First-principles data

r²SCAN+rVV10 predicts that the Fe (110) [Im-3m]/Li2O (111) [Fm-3m] interface has a shortest distance across of 2.65 Å and an interface dipole of 2.14 eV. r²SCAN+rVV10 gives the Pd (111) [Fm-3m]/WSe2 (0001) [P63/mmc] interface a shortest distance across of 2.52 Å and an interface dipole of 0.66 eV. r²SCAN+rVV10 predicts that the NbTe4 (111) [P4/mcc]/In6WO12 (0001) [R-3] interface has a shortest distance across of 1.94 Å and an interface dipole of -0.14 eV. r²SCAN+rVV10 gives the ZrPtGe (100) [Pnma]/PbTiO3 (100) [Pm-3m] interface a shortest distance across of 2.16 Å and an interface dipole of -0.21 eV. r²SCAN+rVV10 gives the Hf2S (0001) [P63/mmc]/AgAlO2 (10-10) [P63/mmc] interface a shortest distance across of 2.17 Å and an interface dipole of 0.44 eV. r²SCAN+rVV10 gives the Co (0001) [P63/mmc]/SiO2 (101) [I-42d] interface a shortest distance across of 1.99 Å and an interface dipole of -0.151 eV. r²SCAN+rVV10 gives Fm-3m Al(110) on I4/mmm Dy2O2Te(103) a shortest distance across of 1.86 Å and an interface dipole of 1.11 eV. r²SCAN+rVV10 gives the Sn (100) [I41/amd]/Gd2O3 (110) [Ia-3] interface a shortest distance across of 2.14 Å and an interface dipole of 1.71 eV. r²SCAN+rVV10 predicts that the W2B (101) [I4/mcm]/Bi2Se3 (0001) [R-3m] interface has a shortest distance across of 2.47 Å and an interface dipole of -0.848 eV. r²SCAN+rVV10 gives the La2BiO2 (101) [I4/mmm]/ZnS (100) [F-43m] interface, lattice match 2 a shortest distance across of 1.97 Å and an interface dipole of -3.50 eV. r²SCAN+rVV10 predicts that the NbRu (111) [P4/mmm]/PdP2O6 (210) [Pmna] interface has a shortest distance across of 2.03 Å and an interface dipole of -3.58 eV. r²SCAN+rVV10 predicts that P-421c Pd4Se(100) on R-3c GaF3(10-11) has a shortest distance across of 2.13 Å and an interface dipole of -3.32 eV. r²SCAN+rVV10 predicts that P63/mmc Mg(0001) on P63/mmc CaIn2P2(10-10), fit 2 has a shortest distance across of 2.84 Å and an interface dipole of 0.235 eV. r²SCAN+rVV10 predicts that the Re (0001) [P63/mmc]/CaAgAs (10-10) [P-62m] interface has a shortest distance across of 2.53 Å and an interface dipole of 1.28 eV. r²SCAN+rVV10 gives P63/mcm Ti5Si3(0001) on P63/mmc GaSe(0001) a shortest distance across of 2.47 Å and an interface dipole of -1.76 eV. r²SCAN+rVV10 predicts that the Sn (110) [I41/amd]/MoTe2 (0001) [P63/mmc] interface has a shortest distance across of 3.64 Å and an interface dipole of -0.03 eV. r²SCAN+rVV10 predicts that the TiN (100) [Fm-3m]/CuSbS2 (001) [Pnma] interface has a shortest distance across of 2.58 Å and an interface dipole of -1.74 eV. r²SCAN+rVV10 gives the C (100) [Fd-3m]/ZnGeN2 (010) [Pna21] interface a shortest distance across of 1.28 Å. r²SCAN+rVV10 gives P63/mmc Zr3Al3C5(0001) on P63/mmc BN(0001) a shortest distance across of 3.39 Å and an interface dipole of 0.33 eV. r²SCAN+rVV10 gives the SrF2 (111) [Fm-3m]/C (110) [Fd-3m] interface a shortest distance across of 1.45 Å and an interface dipole of -1.10 eV. r²SCAN+rVV10 predicts that the Cu2SnTe3 (010) [Imm2]/PrSF (001) [P4/nmm] interface has a shortest distance across of 2.21 Å and an interface dipole of -0.23 eV. r²SCAN+rVV10 predicts that the NbSe2 (0001) [P63/mmc]/Fe3C (110) [Pnma] interface has a shortest distance across of 2.45 Å and a contact potential of 1.27 eV. r²SCAN+rVV10 predicts that Pnma Sb2Se3(100) on P-4m2 Si3Ge(110) [diamond structure (100)] has a shortest distance across of 2.23 Å and an interface dipole of 0.15 eV. r²SCAN+rVV10 gives the Lu (10-10) [P63/mmc]/ZnS (100) [F-43m] interface a shortest distance across of 2.62 Å and an interface dipole of -2.42 eV. r²SCAN+rVV10 predicts that the Fe3C (010) [Pnma]/MgTa2O6 (101) [P42/mnm] interface has a shortest distance across of 1.94 Å and an interface dipole of 0.58 eV. r²SCAN+rVV10 predicts that P-6m2 WN(10-10) on Fm-3m Li2Te(110), fit 3 has a shortest distance across of 2.20 Å and an interface dipole of 0.606 eV. r²SCAN+rVV10 gives R-3m PtCoO2(0001) on F-43m ZnS(111)B, fit 2 a shortest distance across of 2.32 Å and an interface dipole of -0.294 eV. r²SCAN+rVV10 gives the Si (111) [Fd-3m]/ScAl3N4 (010) [Cm] [wurtzite (11-20)] interface a shortest distance across of 1.78 Å. r²SCAN+rVV10 predicts that R-3m Bi(01-12) on P42/mcm AgTaF6(102) has a shortest distance across of 2.91 Å and an interface dipole of -2.62 eV. r²SCAN+rVV10 predicts that R3c BiAlO3(11-20) on Fm-3m Cs2ZrCl6(110) has a shortest distance across of 1.96 Å. r²SCAN+rVV10 gives the YGe3 (010) [Cmcm]/LaSe (100) [Fm-3m] interface a shortest distance across of 3.05 Å and a contact potential of 2.85 eV. r²SCAN+rVV10 gives the Co2Si (101) [Pnma]/HfSe3 (001) [P21/m] interface a shortest distance across of 2.17 Å and an interface dipole of 0.19 eV.